First-principles data

When conduction-band electrons in 2H-stannic sulfide is calculated with HSE06 + spin-orbit coupling, the S at carrier concentration 1e+18 cm⁻³ and T = 600 K is -655 uV/K, the S at carrier concentration 1e+19 cm⁻³ and T = 600 K is -457 uV/K, the S at carrier concentration 1e+20 cm⁻³ and T = 600 K is -263 uV/K and the S at carrier concentration 1e+21 cm⁻³ and T = 600 K is -95 uV/K.

When conduction-band electrons in WO$_2$F$_2$ (tungsten dioxydifluoride) (space group Pmc2$_1$, #26) is calculated with HSE06 + spin-orbit coupling, the S at carrier concentration 1e+18 cm⁻³ and T = 600 K is -610 uV/K, the S at carrier concentration 1e+19 cm⁻³ and T = 600 K is -412 uV/K, the S at carrier concentration 1e+20 cm⁻³ and T = 600 K is -214 uV/K and the S at carrier concentration 1e+21 cm⁻³ and T = 600 K is -46 uV/K.

We ran HSE06 + spin-orbit coupling on conduction-band electrons in AgHg$_2$AlS$_4$ (space group I-42m, #121) and found that its S at carrier concentration 1e+18 cm⁻³ and T = 600 K is -357 uV/K, its S at carrier concentration 1e+19 cm⁻³ and T = 600 K is -174 uV/K and its S at carrier concentration 1e+20 cm⁻³ and T = 600 K is -55 uV/K.

When p-type transport in Sn(SO$_3$)$_2$ (stannic sulfite) (space group P2$_1$/c, #14) is calculated with HSE06 + spin-orbit coupling, the S at carrier concentration 1e+18 cm⁻³ and T = 600 K is 691 uV/K, the S at carrier concentration 1e+19 cm⁻³ and T = 600 K is 493 uV/K, the S at carrier concentration 1e+20 cm⁻³ and T = 600 K is 297 uV/K and the S at carrier concentration 1e+21 cm⁻³ and T = 600 K is 116 uV/K.

We ran HSE06 + spin-orbit coupling on holes in InGaS3 (space group Cmc21) and found that its S at carrier concentration 1e+18 cm⁻³ and T = 600 K is 736 uV/K, its S at carrier concentration 1e+19 cm⁻³ and T = 600 K is 538 uV/K, its S at carrier concentration 1e+20 cm⁻³ and T = 600 K is 341 uV/K and its S at carrier concentration 1e+21 cm⁻³ and T = 600 K is 160 uV/K.

We ran r²SCAN + spin-orbit coupling on p-type transport in Mo$_3$Se$_4$S$_2$ (space group P3m1, #156) (remark: The undoped crystal's own electrons and holes change the coefficient by 10 μV/K or more up to 10¹⁸ per cm³ at 600 K and up to 10¹⁹ at 900 K, and the second set's often at heavier doping and lower temperature too. Those values, of which some even have their sign reversed, hang on the gap, and on giving electrons and holes the same relaxation time. r2SCAN usually makes a gap too narrow. HSE06 gives these bands a gap of 0.83 eV) and found that its S at carrier concentration 1e+18 cm⁻³ and T = 600 K is 268 uV/K, its S at carrier concentration 1e+19 cm⁻³ and T = 600 K is 424 uV/K, its S at carrier concentration 1e+20 cm⁻³ and T = 600 K is 244 uV/K and its S at carrier concentration 1e+21 cm⁻³ and T = 600 K is 98 uV/K.

When p-type transport in RhSi (rhodium monosilicide) (space group P2$_1$/c, #14) is calculated with r²SCAN + spin-orbit coupling (remark: The undoped crystal's own electrons and holes change the coefficient by 10 μV/K or more up to 10²⁰ per cm³ at 300 K, up to 10²¹ at 600 K and up to 10²¹ at 900 K, and the second set's often at heavier doping and lower temperature too. Those values, of which some even have their sign reversed, hang on the overlap, and on giving electrons and holes the same relaxation time. HSE06 gives these bands no gap), the S at carrier concentration 1e+18 cm⁻³ and T = 600 K is -14 uV/K, the S at carrier concentration 1e+19 cm⁻³ and T = 600 K is -14 uV/K, the S at carrier concentration 1e+20 cm⁻³ and T = 600 K is -8 uV/K and the S at carrier concentration 1e+21 cm⁻³ and T = 600 K is 30 uV/K.

We ran r²SCAN + spin-orbit coupling on conduction-band electrons in MgAu$_2$O$_4$ (space group I4$_1$/a, #88) and found that its S at carrier concentration 1e+18 cm⁻³ and T = 600 K is -770 uV/K, its S at carrier concentration 1e+19 cm⁻³ and T = 600 K is -572 uV/K, its S at carrier concentration 1e+20 cm⁻³ and T = 600 K is -374 uV/K and its S at carrier concentration 1e+21 cm⁻³ and T = 600 K is -183 uV/K.

When conduction-band electrons in Sn$_4$GeTe$_4$Se (space group R3m, #160) is calculated with r²SCAN + spin-orbit coupling (remark: The undoped crystal's own electrons and holes change the coefficient by 10 μV/K or more up to 10¹⁸ per cm³ at 300 K, up to 10¹⁹ at 600 K and up to 10²⁰ at 900 K, and the second set's often at heavier doping and lower temperature too. Those values hang on the gap, and on giving electrons and holes the same relaxation time. r2SCAN usually makes a gap too narrow. HSE06 gives these bands a gap of 0.17 eV), the S at carrier concentration 1e+18 cm⁻³ and T = 600 K is -65 uV/K, the S at carrier concentration 1e+19 cm⁻³ and T = 600 K is -186 uV/K and the S at carrier concentration 1e+20 cm⁻³ and T = 600 K is -180 uV/K.

We ran r²SCAN + spin-orbit coupling on holes in CuS2F (space group C2221) (remark: The undoped crystal's own electrons and holes change the coefficient by 10 μV/K or more up to 10²¹ per cm³ at 300 K, up to 10²¹ at 600 K and up to 10²¹ at 900 K, and the second set's often at heavier doping and lower temperature too. Those values, of which some even have their sign reversed, hang on the overlap, and on giving electrons and holes the same relaxation time. r2SCAN can close a real gap. HSE06 gives these bands no gap) and found that its S at carrier concentration 1e+18 cm⁻³ and T = 600 K is -8 uV/K, its S at carrier concentration 1e+19 cm⁻³ and T = 600 K is -8 uV/K, its S at carrier concentration 1e+20 cm⁻³ and T = 600 K is -8 uV/K and its S at carrier concentration 1e+21 cm⁻³ and T = 600 K is -4 uV/K.

We ran HSE06 + spin-orbit coupling on conduction-band electrons in Sr$_2$CaMoO$_6$ (space group Fm-3m, #225) and found that its S at carrier concentration 1e+18 cm⁻³ and T = 600 K is -715 uV/K, its S at carrier concentration 1e+19 cm⁻³ and T = 600 K is -517 uV/K, its S at carrier concentration 1e+20 cm⁻³ and T = 600 K is -321 uV/K and its S at carrier concentration 1e+21 cm⁻³ and T = 600 K is -143 uV/K.

When conduction-band electrons in MgGaN (space group P4/nmm, #129) is calculated with r²SCAN + spin-orbit coupling (remark: The undoped crystal's own electrons and holes change the coefficient by 10 μV/K or more up to 10²¹ per cm³ at 300 K, up to 10²¹ at 600 K and up to 10²¹ at 900 K, and the second set's often at heavier doping and lower temperature too. Those values hang on the overlap, and on giving electrons and holes the same relaxation time. r2SCAN can close a real gap), the S at carrier concentration 1e+18 cm⁻³ and T = 600 K is -4 uV/K, the S at carrier concentration 1e+19 cm⁻³ and T = 600 K is -4 uV/K, the S at carrier concentration 1e+20 cm⁻³ and T = 600 K is -4 uV/K and the S at carrier concentration 1e+21 cm⁻³ and T = 600 K is -4 uV/K.

We ran r²SCAN + spin-orbit coupling on conduction-band electrons in Ag$_2$HgSiSe$_2$S$_2$ (space group C2, #5) (remark: The undoped crystal's own electrons and holes change the coefficient by 10 μV/K or more up to 10¹⁸ per cm³ at 900 K, and the second set's often at heavier doping and lower temperature too. Those values hang on the gap, and on giving electrons and holes the same relaxation time. r2SCAN usually makes a gap too narrow. HSE06 gives these bands a gap of 1.25 eV) and found that its S at carrier concentration 1e+18 cm⁻³ and T = 600 K is -362 uV/K, its S at carrier concentration 1e+19 cm⁻³ and T = 600 K is -181 uV/K and its S at carrier concentration 1e+20 cm⁻³ and T = 600 K is -71 uV/K.

When p-type transport in Cs$_2$PSe$_5$ (space group P-1, #2) is calculated with r²SCAN + spin-orbit coupling, the S at carrier concentration 1e+18 cm⁻³ and T = 600 K is 693 uV/K, the S at carrier concentration 1e+19 cm⁻³ and T = 600 K is 495 uV/K, the S at carrier concentration 1e+20 cm⁻³ and T = 600 K is 297 uV/K and the S at carrier concentration 1e+21 cm⁻³ and T = 600 K is 107 uV/K.

We ran HSE06 + spin-orbit coupling on conduction-band electrons in BOS (space group P1, #1) and found that its S at carrier concentration 1e+18 cm⁻³ and T = 600 K is -734 uV/K, its S at carrier concentration 1e+19 cm⁻³ and T = 600 K is -536 uV/K, its S at carrier concentration 1e+20 cm⁻³ and T = 600 K is -337 uV/K and its S at carrier concentration 1e+21 cm⁻³ and T = 600 K is -134 uV/K.

When conduction-band electrons in NiP (nickel monophosphide) (space group Pbca, #61) is calculated with HSE06 + spin-orbit coupling, the S at carrier concentration 1e+18 cm⁻³ and T = 600 K is -4 uV/K, the S at carrier concentration 1e+19 cm⁻³ and T = 600 K is -4 uV/K, the S at carrier concentration 1e+20 cm⁻³ and T = 600 K is -5 uV/K and the S at carrier concentration 1e+21 cm⁻³ and T = 600 K is -9 uV/K.

When p-type transport in Pb$_2$WO$_5$ (space group C2/m, #12) is calculated with r²SCAN + spin-orbit coupling, the S at carrier concentration 1e+18 cm⁻³ and T = 600 K is 698 uV/K, the S at carrier concentration 1e+19 cm⁻³ and T = 600 K is 499 uV/K, the S at carrier concentration 1e+20 cm⁻³ and T = 600 K is 301 uV/K and the S at carrier concentration 1e+21 cm⁻³ and T = 600 K is 103 uV/K.

When conduction-band electrons in Sn$_5$Se$_7$ (space group C2/m, #12) is calculated with r²SCAN + spin-orbit coupling (remark: The undoped crystal's own electrons and holes change the coefficient by 10 μV/K or more up to 10²¹ per cm³ at 300 K, up to 10²¹ at 600 K and up to 10²¹ at 900 K, and the second set's often at heavier doping and lower temperature too. Those values, of which some even have their sign reversed, hang on the overlap, and on giving electrons and holes the same relaxation time. r2SCAN can close a real gap. HSE06 gives these bands no gap), the S at carrier concentration 1e+18 cm⁻³ and T = 600 K is 0 uV/K, the S at carrier concentration 1e+20 cm⁻³ and T = 600 K is -5 uV/K and the S at carrier concentration 1e+21 cm⁻³ and T = 600 K is -29 uV/K.

We ran r²SCAN + spin-orbit coupling on conduction-band electrons in LiZnPO$_4$·H$_2$O (space group Pna2$_1$, #33) and found that its S at carrier concentration 1e+18 cm⁻³ and T = 600 K is -503 uV/K, its S at carrier concentration 1e+19 cm⁻³ and T = 600 K is -307 uV/K and its S at carrier concentration 1e+20 cm⁻³ and T = 600 K is -131 uV/K.

We ran HSE06 + spin-orbit coupling on holes in InAl7N8 (space group Cm) and found that its S at carrier concentration 1e+18 cm⁻³ and T = 600 K is 784 uV/K, its S at carrier concentration 1e+19 cm⁻³ and T = 600 K is 586 uV/K, its S at carrier concentration 1e+20 cm⁻³ and T = 600 K is 390 uV/K and its S at carrier concentration 1e+21 cm⁻³ and T = 600 K is 207 uV/K.

When p-type transport in CaLaAl$_3$O$_7$ (space group P2$_1$, #4) is calculated with r²SCAN + spin-orbit coupling (remark: The holes are so heavy that they may hop rather than move in bands, which the calculation assumes), the S at carrier concentration 1e+18 cm⁻³ and T = 600 K is 793 uV/K, the S at carrier concentration 1e+19 cm⁻³ and T = 600 K is 594 uV/K, the S at carrier concentration 1e+20 cm⁻³ and T = 600 K is 396 uV/K and the S at carrier concentration 1e+21 cm⁻³ and T = 600 K is 202 uV/K.

We ran HSE06 + spin-orbit coupling on p-type transport in Ba$_3$Zn$_6$Si$_4$TeO$_{20}$ (space group C2/m, #12) and found that its S at carrier concentration 1e+18 cm⁻³ and T = 600 K is 720 uV/K, its S at carrier concentration 1e+19 cm⁻³ and T = 600 K is 521 uV/K, its S at carrier concentration 1e+20 cm⁻³ and T = 600 K is 323 uV/K and its S at carrier concentration 1e+21 cm⁻³ and T = 600 K is 124 uV/K.

We ran r²SCAN + spin-orbit coupling on n-type carriers in cadmium hexacyanoosmate(II) (space group P-31m, #162) and found that its S at carrier concentration 1e+18 cm⁻³ and T = 600 K is -562 uV/K, its S at carrier concentration 1e+19 cm⁻³ and T = 600 K is -367 uV/K, its S at carrier concentration 1e+20 cm⁻³ and T = 600 K is -195 uV/K and its S at carrier concentration 1e+21 cm⁻³ and T = 600 K is -110 uV/K.

We ran hybrid DFT (HSE06) on p-type transport in SmMgGa (space group P-62m, #189) and found that its S at carrier concentration 1e+18 cm⁻³ and T = 600 K is -29 uV/K, its S at carrier concentration 1e+19 cm⁻³ and T = 600 K is -28 uV/K, its S at carrier concentration 1e+20 cm⁻³ and T = 600 K is -23 uV/K and its S at carrier concentration 1e+21 cm⁻³ and T = 600 K is 36 uV/K.

We ran HSE06 + spin-orbit coupling on p-type transport in Ca$_2$Sb$_2$S$_5$ (space group P2$_1$/c, #14) and found that its S at carrier concentration 1e+18 cm⁻³ and T = 600 K is 563 uV/K, its S at carrier concentration 1e+19 cm⁻³ and T = 600 K is 365 uV/K, its S at carrier concentration 1e+20 cm⁻³ and T = 600 K is 175 uV/K and its S at carrier concentration 1e+21 cm⁻³ and T = 600 K is 61 uV/K.

We ran HSE06 + spin-orbit coupling on conduction-band electrons in RhPO$_4$ (rhodium orthophosphate) (space group Imma, #74) and found that its S at carrier concentration 1e+18 cm⁻³ and T = 600 K is -724 uV/K, its S at carrier concentration 1e+19 cm⁻³ and T = 600 K is -526 uV/K, its S at carrier concentration 1e+20 cm⁻³ and T = 600 K is -328 uV/K and its S at carrier concentration 1e+21 cm⁻³ and T = 600 K is -128 uV/K.

When electrons in Bi3InO7 (space group C2221) is calculated with r²SCAN + spin-orbit coupling (remark: The undoped crystal's own electrons and holes change the coefficient by 10 μV/K or more up to 10¹⁹ per cm³ at 300 K, up to 10²⁰ at 600 K and up to 10²¹ at 900 K, and the second set's often at heavier doping and lower temperature too. Those values hang on the gap, and on giving electrons and holes the same relaxation time. r2SCAN usually makes a gap too narrow. HSE06 gives these bands a gap of 0.39 eV), the S at carrier concentration 1e+18 cm⁻³ and T = 600 K is -40 uV/K, the S at carrier concentration 1e+19 cm⁻³ and T = 600 K is -52 uV/K, the S at carrier concentration 1e+20 cm⁻³ and T = 600 K is -150 uV/K and the S at carrier concentration 1e+21 cm⁻³ and T = 600 K is -150 uV/K.

We ran r²SCAN + spin-orbit coupling on conduction-band electrons in In$_3$AsP$_2$ (space group Cc, #9) and found that its S at carrier concentration 1e+18 cm⁻³ and T = 600 K is -234 uV/K and its S at carrier concentration 1e+19 cm⁻³ and T = 600 K is -90 uV/K.

When p-type transport in CdI2-type platinic oxide is calculated with r²SCAN + spin-orbit coupling, the S at carrier concentration 1e+18 cm⁻³ and T = 600 K is 820 uV/K, the S at carrier concentration 1e+19 cm⁻³ and T = 600 K is 622 uV/K, the S at carrier concentration 1e+20 cm⁻³ and T = 600 K is 423 uV/K and the S at carrier concentration 1e+21 cm⁻³ and T = 600 K is 226 uV/K.

When p-type transport in augelite (Al$_2$(PO$_4$)(OH)$_3$) is calculated with r²SCAN + spin-orbit coupling, the S at carrier concentration 1e+18 cm⁻³ and T = 600 K is 781 uV/K, the S at carrier concentration 1e+19 cm⁻³ and T = 600 K is 583 uV/K, the S at carrier concentration 1e+20 cm⁻³ and T = 600 K is 385 uV/K and the S at carrier concentration 1e+21 cm⁻³ and T = 600 K is 190 uV/K.

When p-type transport in PdSb$_2$S$_4$ (space group P2$_1$/c, #14) is calculated with HSE06 + spin-orbit coupling, the S at carrier concentration 1e+18 cm⁻³ and T = 600 K is 532 uV/K, the S at carrier concentration 1e+19 cm⁻³ and T = 600 K is 336 uV/K, the S at carrier concentration 1e+20 cm⁻³ and T = 600 K is 156 uV/K and the S at carrier concentration 1e+21 cm⁻³ and T = 600 K is 47 uV/K.

We ran HSE06 + spin-orbit coupling on p-type transport in Cd$_3$ZnO$_4$ (space group P-43m, #215) and found that its S at carrier concentration 1e+18 cm⁻³ and T = 600 K is 773 uV/K, its S at carrier concentration 1e+19 cm⁻³ and T = 600 K is 575 uV/K, its S at carrier concentration 1e+20 cm⁻³ and T = 600 K is 378 uV/K and its S at carrier concentration 1e+21 cm⁻³ and T = 600 K is 188 uV/K.